Calculated properties

crystal, symmetry, system, method, remark, compression modulus [GPa], experiment
B1 potassium iodide, -, -, revTPSS, -, 10, bulk modulus = 11.9 GPa
C1 Ge2 La2 Mn2, #12, -, r²SCAN, -, 81, -
ordered AlAs0.8Sb0.2, #44, -, PET-OMAD-S (machine-learned potential), -, 63, -
RbVF4, Cmmm, -, r²SCAN+U, -, 56, -
VCu3, P63/mmc, -, r²SCAN, not the ground state, 136, -
Ag6 Ba1 Sb2, #123, -, r²SCAN, -, 55, -
Pt1 Sc1 Si2, #63, -, r²SCAN, -, 144, -
TbTh3, Pm-3m, -, r²SCAN, -, 51, -
B1 caesium iodide, -, -, PET-OMAD-S (machine-learned potential), -, 9, CsI (Pm-3m): bulk modulus = 12.6 GPa
C13H10Br2FNO, P-1, -, r²SCAN+rVV10, -, 12, -
β-magnesium molybdate, -, -, r²SCAN, -, 94, -
EuSi2 (europium disilicide), #141, -, r²SCAN, -, 66, -
Y3AsSe2, Immm, -, r²SCAN, -, 82, -
Au1 Ba6 Rh1 Sr2, #225, -, r²SCAN, -, 16, -
Ga3 Ni2 Ru1 Sc3, #189, -, r²SCAN, -, 126, -
Zn1 Zr5, #123, -, r²SCAN, -, 93, -
Y2WCoSi2C, Cm, -, r²SCAN, -, 131, -
As3 Sb1 Te6, #11, -, r²SCAN+rVV10, -, 25, -
CdCl2-type NiCl2, R-3m, -, r²SCAN+U+rVV10, -, 31, bulk modulus = 25.3 GPa
Ag1 Cl4 Cu2 Rb1, #23, -, r²SCAN+rVV10, -, 18, -
HfTiZnN, Cmcm, -, r²SCAN, -, 151, -
WVSi4, P4/nmm, -, PBEsol, -, 208, -
C3 Cs2 O9 Sr2, #199, -, r²SCAN, -, 43, -
spinel magnesium cobaltite, -, -, r²SCAN+U, -, 215, -
Cd1 Hf1 Mg1 Zn1, #8, -, PET-OMAD-S (machine-learned potential), -, 82, -
ordered Al0.25Ga0.75Te, #221, -, PBEsol, -, 59, -
L10 PtZn, -, -, r²SCAN, -, 198, -
FeNi5As, P4/mmm, -, PET-OMat-S (machine-learned potential), -, 171, -
Al1 Au2 La1 Zn1, #119, -, PET-OMat-S (machine-learned potential), -, 86, -
La1 Sc1 Si1 Zr1, #12, superlattice with 2/2 periodicity, PET-MAD-S 1.6 (machine-learned potential), -, 60, -
F6 Li1 Rb1 Zr1, #149, -, LDA, -, 33, -
TiRhBi, F-43m, -, LDA, -, 149, -